DFT results

| Compound | Space group | Case | Theory | Remark | Result |
|---|---|---|---|---|---|
| PtCr2O8 | C2/m | electrons | r²SCAN + SOC | The undoped crystal's own electrons and holes change the coefficient by 10 μV/K or more up to 10¹⁹ per cm³ at 900 K, and the second set's often at heavier doping and lower temperature too. Those values hang on the gap, and on giving electrons and holes the same relaxation time. r2SCAN usually makes a gap too narrow. HSE06 gives these bands a gap of 2.12 eV | maximum power factor divided by relaxation time at 300 K 12 ×10¹⁰ W/(m K² s); maximum power factor divided by relaxation time at 600 K 28 ×10¹⁰ W/(m K² s); maximum power factor divided by relaxation time at 900 K 36 ×10¹⁰ W/(m K² s) |
| lithium hexafluorostannate | P4<sub>2</sub>/mnm | conduction electrons | HSE06 + SOC | - | maximum power factor divided by relaxation time at 600 K 9.9 ×10¹⁰ W/(m K² s); maximum power factor divided by relaxation time at 900 K 17 ×10¹⁰ W/(m K² s) |
| PPbRbS<sub>4</sub> | P2<sub>1</sub>2<sub>1</sub>2<sub>1</sub> | conduction electrons | HSE06 + SOC | - | maximum power factor divided by relaxation time at 300 K 7.1 ×10¹⁰ W/(m K² s); maximum power factor divided by relaxation time at 600 K 15 ×10¹⁰ W/(m K² s); maximum power factor divided by relaxation time at 900 K 23 ×10¹⁰ W/(m K² s) |
| Sr<sub>2</sub>Ti<sub>3</sub>O<sub>8</sub> (strontium titanium oxide) | C2/m | conduction electrons | r²SCAN + SOC | - | maximum power factor divided by relaxation time at 300 K 16 ×10¹⁰ W/(m K² s); maximum power factor divided by relaxation time at 600 K 29 ×10¹⁰ W/(m K² s); maximum power factor divided by relaxation time at 900 K 34 ×10¹⁰ W/(m K² s) |
| Ca<sub>2</sub>NPSr | P4/mmm | conduction electrons | HSE06 + SOC | - | maximum power factor divided by relaxation time at 300 K 3.3 ×10¹⁰ W/(m K² s); maximum power factor divided by relaxation time at 600 K 11 ×10¹⁰ W/(m K² s); maximum power factor divided by relaxation time at 900 K 22 ×10¹⁰ W/(m K² s) |
| dicopper tin trisulfide | Cmc2<sub>1</sub> | conduction electrons | HSE06 + SOC | - | maximum power factor divided by relaxation time at 300 K 1.4 ×10¹⁰ W/(m K² s); maximum power factor divided by relaxation time at 600 K 8.3 ×10¹⁰ W/(m K² s); maximum power factor divided by relaxation time at 900 K 17 ×10¹⁰ W/(m K² s) |
| Sr2Pt3O8 | C2/m | electrons | r²SCAN + SOC | The undoped crystal's own electrons and holes change the coefficient by 10 μV/K or more up to 10¹⁸ per cm³ at 900 K, and the second set's often at heavier doping and lower temperature too. Those values hang on the gap, and on giving electrons and holes the same relaxation time. r2SCAN usually makes a gap too narrow. HSE06 gives these bands a gap of 2.90 eV | maximum power factor divided by relaxation time at 300 K 11 ×10¹⁰ W/(m K² s); maximum power factor divided by relaxation time at 600 K 17 ×10¹⁰ W/(m K² s); maximum power factor divided by relaxation time at 900 K 17 ×10¹⁰ W/(m K² s) |
| BBa<sub>2</sub>N<sub>3</sub>Sr | P4/mmm | conduction electrons | r²SCAN + SOC | The undoped crystal's own electrons and holes change the coefficient by 10 μV/K or more up to 10¹⁸ per cm³ at 900 K, and the second set's often at heavier doping and lower temperature too. Those values hang on the gap, and on giving electrons and holes the same relaxation time. r2SCAN usually makes a gap too narrow | maximum PF/τ at 300 K with a Seebeck coefficient of at least 100 μV/K in magnitude 3.5 ×10¹⁰ W/(m K² s); maximum PF/τ at 600 K with a Seebeck coefficient of at least 100 μV/K in magnitude 10 ×10¹⁰ W/(m K² s) |
| Ti<sub>3</sub>Pt<sub>4</sub>Sb<sub>4</sub> (titanium platinum antimonide) | I-42m | conduction electrons | r²SCAN + SOC | The undoped crystal's own electrons and holes change the coefficient by 10 μV/K or more up to 10¹⁹ per cm³ at 900 K, and the second set's often at heavier doping and lower temperature too. Those values hang on the gap, and on giving electrons and holes the same relaxation time. HSE06 gives these bands a gap of 1.37 eV | maximum power factor divided by relaxation time at 300 K 8.1 ×10¹⁰ W/(m K² s); maximum power factor divided by relaxation time at 600 K 21 ×10¹⁰ W/(m K² s); maximum power factor divided by relaxation time at 900 K 30 ×10¹⁰ W/(m K² s) |
| MgPdPt<sub>2</sub>O<sub>6</sub> (magnesium palladium platinum oxide) | Cmmm | positive charge carriers (holes) | r²SCAN + SOC | The undoped crystal's own electrons and holes change the coefficient by 10 μV/K or more up to 10¹⁹ per cm³ at 900 K, and the second set's often at heavier doping and lower temperature too. Those values hang on the gap, and on giving electrons and holes the same relaxation time. r2SCAN usually makes a gap too narrow. HSE06 gives these bands a gap of 2.18 eV | maximum power factor divided by relaxation time at 300 K 21 ×10¹⁰ W/(m K² s); maximum power factor divided by relaxation time at 600 K 36 ×10¹⁰ W/(m K² s); maximum power factor divided by relaxation time at 900 K 45 ×10¹⁰ W/(m K² s) |
| CuInO<sub>3</sub>SSr<sub>2</sub> | P4/nmm | conduction electrons | r²SCAN + SOC | - | maximum power factor divided by relaxation time at 300 K 2.1 ×10¹⁰ W/(m K² s); maximum power factor divided by relaxation time at 600 K 5.5 ×10¹⁰ W/(m K² s); maximum power factor divided by relaxation time at 900 K 9.1 ×10¹⁰ W/(m K² s) |
| SrSnF<sub>4</sub> (strontium tin fluoride) | P4/nmm | conduction electrons | r²SCAN + SOC | - | maximum power factor divided by relaxation time at 300 K 13 ×10¹⁰ W/(m K² s); maximum power factor divided by relaxation time at 600 K 25 ×10¹⁰ W/(m K² s); maximum power factor divided by relaxation time at 900 K 37 ×10¹⁰ W/(m K² s) |
| BaAg<sub>2</sub>Se<sub>2</sub> (barium silver selenide) | P-3m1 | positive charge carriers (holes) | HSE06 + SOC | - | maximum PF/τ at 300 K with a Seebeck coefficient of at least 100 μV/K in magnitude 6.4 ×10¹⁰ W/(m K² s) |
| LaInS<sub>3</sub> (lanthanum indium sulfide) | Pnma | conduction electrons | HSE06 + SOC | - | maximum power factor divided by relaxation time at 300 K 6.8 ×10¹⁰ W/(m K² s); maximum power factor divided by relaxation time at 600 K 17 ×10¹⁰ W/(m K² s); maximum power factor divided by relaxation time at 900 K 24 ×10¹⁰ W/(m K² s) |
| Cl<sub>2</sub>NbSe<sub>2</sub> | P-1 | conduction electrons | r²SCAN + SOC | The undoped crystal's own electrons and holes change the coefficient by 10 μV/K or more up to 10¹⁸ per cm³ at 900 K, and the second set's often at heavier doping and lower temperature too. Those values hang on the gap, and on giving electrons and holes the same relaxation time. r2SCAN usually makes a gap too narrow. HSE06 gives these bands a gap of 1.87 eV | maximum power factor divided by relaxation time at 300 K 17 ×10¹⁰ W/(m K² s); maximum power factor divided by relaxation time at 600 K 27 ×10¹⁰ W/(m K² s); maximum power factor divided by relaxation time at 900 K 28 ×10¹⁰ W/(m K² s) |
| As<sub>4</sub>BeCdGe<sub>2</sub> | I-4 | conduction electrons | r²SCAN + SOC | The undoped crystal's own electrons and holes change the coefficient by 10 μV/K or more up to 10¹⁹ per cm³ at 900 K, and the second set's often at heavier doping and lower temperature too. Those values hang on the gap, and on giving electrons and holes the same relaxation time. r2SCAN usually makes a gap too narrow. HSE06 gives these bands a gap of 0.91 eV | maximum PF/τ at 300 K with a Seebeck coefficient of at least 100 μV/K in magnitude 4.3 ×10¹⁰ W/(m K² s); maximum PF/τ at 600 K with a Seebeck coefficient of at least 100 μV/K in magnitude 14 ×10¹⁰ W/(m K² s) |
| Rb<sub>6</sub>AlSb<sub>3</sub> (rubidium aluminum antimonide) | P2<sub>1</sub>/m | conduction electrons | HSE06 + SOC | - | maximum PF/τ at 300 K with a Seebeck coefficient of at least 100 μV/K in magnitude 1.9 ×10¹⁰ W/(m K² s); maximum PF/τ at 600 K with a Seebeck coefficient of at least 100 μV/K in magnitude 6.0 ×10¹⁰ W/(m K² s) |
| K<sub>3</sub>Cu<sub>3</sub>As<sub>2</sub> (potassium copper arsenide) | R-3m | conduction electrons | r²SCAN + SOC | - | maximum power factor divided by relaxation time at 300 K 16 ×10¹⁰ W/(m K² s); maximum power factor divided by relaxation time at 600 K 44 ×10¹⁰ W/(m K² s); maximum power factor divided by relaxation time at 900 K 73 ×10¹⁰ W/(m K² s) |
| silicon disulfide | P2<sub>1</sub>/c | conduction electrons | HSE06 + SOC | - | maximum power factor divided by relaxation time at 300 K 13 ×10¹⁰ W/(m K² s); maximum power factor divided by relaxation time at 600 K 36 ×10¹⁰ W/(m K² s); maximum power factor divided by relaxation time at 900 K 58 ×10¹⁰ W/(m K² s) |
| N<sub>12</sub>P<sub>6</sub>SeZn<sub>4</sub> | I-43m | positive charge carriers (holes) | r²SCAN + SOC | - | maximum power factor divided by relaxation time at 300 K 21 ×10¹⁰ W/(m K² s); maximum power factor divided by relaxation time at 600 K 28 ×10¹⁰ W/(m K² s); maximum power factor divided by relaxation time at 900 K 29 ×10¹⁰ W/(m K² s) |
| SSb<sub>2</sub>Te<sub>2</sub> | R-3m | conduction electrons | HSE06 + SOC | - | maximum PF/τ at 300 K with a Seebeck coefficient of at least 100 μV/K in magnitude 1.2 ×10¹⁰ W/(m K² s); maximum PF/τ at 600 K with a Seebeck coefficient of at least 100 μV/K in magnitude 7.7 ×10¹⁰ W/(m K² s) |
| Nb2SbO7F | Cmmm | electrons | HSE06 + SOC | - | maximum power factor divided by relaxation time at 300 K 16 ×10¹⁰ W/(m K² s); maximum power factor divided by relaxation time at 600 K 39 ×10¹⁰ W/(m K² s); maximum power factor divided by relaxation time at 900 K 60 ×10¹⁰ W/(m K² s) |
| AgCuHgSiS4 | I-4 | electrons | HSE06 + SOC | - | maximum PF/τ at 300 K with a Seebeck coefficient of at least 100 μV/K in magnitude 1.9 ×10¹⁰ W/(m K² s); maximum PF/τ at 600 K with a Seebeck coefficient of at least 100 μV/K in magnitude 5.2 ×10¹⁰ W/(m K² s); maximum PF/τ at 900 K with a Seebeck coefficient of at least 100 μV/K in magnitude 26 ×10¹⁰ W/(m K² s) |
| cryolite-type sodium hexafluoroscandate | - | positive charge carriers (holes) | r²SCAN + SOC | The holes are so heavy that they may hop rather than move in bands, which the calculation assumes | maximum power factor divided by relaxation time at 300 K 3.8 ×10¹⁰ W/(m K² s) |
| Sr<sub>2</sub>BiV<sub>3</sub>O<sub>11</sub> (strontium bismuth vanadium oxide) | P-1 | conduction electrons | r²SCAN + SOC | The electrons are so heavy that they may hop rather than move in bands, which the calculation assumes | maximum power factor divided by relaxation time at 300 K 9.2 ×10¹⁰ W/(m K² s); maximum power factor divided by relaxation time at 600 K 11 ×10¹⁰ W/(m K² s); maximum power factor divided by relaxation time at 900 K 10 ×10¹⁰ W/(m K² s) |
| Ca<sub>2</sub>MgAs<sub>2</sub> (calcium magnesium arsenide) | Cmc2<sub>1</sub> | conduction electrons | r²SCAN + SOC | - | maximum power factor divided by relaxation time at 300 K 4.7 ×10¹⁰ W/(m K² s); maximum power factor divided by relaxation time at 600 K 14 ×10¹⁰ W/(m K² s); maximum power factor divided by relaxation time at 900 K 26 ×10¹⁰ W/(m K² s) |
| Cu<sub>2</sub>Se<sub>2</sub>SnTe<sub>2</sub>Zn | C2 | positive charge carriers (holes) | r²SCAN + SOC | The undoped crystal's own electrons and holes change the coefficient by 10 μV/K or more up to 10¹⁹ per cm³ at 300 K, up to 10²⁰ at 600 K and up to 10²⁰ at 900 K, and the second set's often at heavier doping and lower temperature too. Those values, of which some even have their sign reversed, hang on the gap, and on giving electrons and holes the same relaxation time. r2SCAN usually makes a gap too narrow. HSE06 gives these bands a gap of 0.50 eV | maximum PF/τ at 300 K with a Seebeck coefficient of at least 100 μV/K in magnitude 5.7 ×10¹⁰ W/(m K² s); maximum PF/τ at 600 K with a Seebeck coefficient of at least 100 μV/K in magnitude 29 ×10¹⁰ W/(m K² s) |
| swedenborgite (Be<sub>4</sub>NaO<sub>7</sub>Sb) | - | conduction electrons | r²SCAN + SOC | - | maximum PF/τ at 300 K with a Seebeck coefficient of at least 100 μV/K in magnitude 6.5 ×10¹⁰ W/(m K² s) |
| distrontium cerate | Pbam | positive charge carriers (holes) | HSE06 + SOC | - | maximum power factor divided by relaxation time at 300 K 5.9 ×10¹⁰ W/(m K² s); maximum power factor divided by relaxation time at 600 K 8.5 ×10¹⁰ W/(m K² s); maximum power factor divided by relaxation time at 900 K 8.2 ×10¹⁰ W/(m K² s) |
| GeOSe | P21/c | electrons | HSE06 + SOC | - | maximum PF/τ at 300 K with a Seebeck coefficient of at least 100 μV/K in magnitude 4.8 ×10¹⁰ W/(m K² s) |
| PRhSb | P2<sub>1</sub>/c | conduction electrons | HSE06 + SOC | - | maximum PF/τ at 300 K with a Seebeck coefficient of at least 100 μV/K in magnitude 22 ×10¹⁰ W/(m K² s) |
| strontium selenogallate | Cccm | positive charge carriers (holes) | HSE06 + SOC | - | maximum power factor divided by relaxation time at 300 K 14 ×10¹⁰ W/(m K² s); maximum power factor divided by relaxation time at 600 K 30 ×10¹⁰ W/(m K² s); maximum power factor divided by relaxation time at 900 K 41 ×10¹⁰ W/(m K² s) |